{"compound": "CdGe₂Cl₆", "space_group": "C2/m", "method": "SCAN+rVV10", "formation energy per atom [eV atom⁻¹]": -1.05}
{"compound": "CaBr₂·2H₂O", "space_group": "C2/m", "method": "r2SCAN+rVV10", "formation energy per atom [eV atom⁻¹]": -1.50}
{"compound": "La2NbPt3Ge4", "space_group": "P-4m2", "method": "r²SCAN", "average volume per atom [Å³/atom]": 19.9}
{"compound": "SnS on BiI3", "method": "r2SCAN+rVV10", "interface binding energy [meV Å⁻²]": 13.02, "interlayer distance [Å]": 3.553, "interface dipole energy [eV]": 0.002}
{"compound": "TaFe₅Pt₆", "space_group": "Cmmm", "method": "r²SCAN", "elastic constant C11 [GPa]": 302, "elastic constant C12 [GPa]": 200, "elastic constant C13 [GPa]": 164, "elastic constant C22 [GPa]": 302, "elastic constant C23 [GPa]": 166, "elastic constant C33 [GPa]": 347}
{"compound": "LaCoAs", "space_group": "I4₁md", "system": "on the lattice of LaRhAs", "method": "HISS", "highest spin magnetic moment among all atomic sites [μ_B]": 1.746}
{"compound": "LaY₂Ni₂B₂N₃", "space_group": "I4/mmm", "method": "r²SCAN", "principal EFG component V_zz at the B site [×10²¹ V/m²]": -1.69, "(V_xx − V_yy)/V_zz at the B site": 0.00, "B NQCC (absolute value) [MHz]": 1.66, "max. NQR freq. (B) [MHz]": 0.831}
{"compound": "NiRh₇", "space_group": "Fm3̄m", "method": "r²SCAN", "computed band gap E_g [eV]": 0.00}
{"compound": "CrV₄S₈", "space_group": "P6₃/mmc", "method": "HSE06", "computed minimum direct energy gap [eV]": 0.96}
{"compound": "Mg₂Ga₅", "space_group": "I4/mmm", "system": "(100) face, MgGa termination above 3 Ga", "method": "r²SCAN", "mean of the two principal surface stresses (tension positive) [N/m]": 0.5}
{"compound": "Hf₄IrTl", "space_group": "P4/mmm", "method": "r2SCAN, for the best-conducting or the mean polarisation", "remark": "above a zero of ε1 at 1.18 eV that is too damped to count", "energy ħω_pl of the lowest plasma resonance (highest-conductivity or mean polarisation) [eV]": 16.63}
{"compound": "BaMoF₆", "space_group": "R3̄", "method": "PBEsol", "average volume per atom [Å³/atom]": 22.8}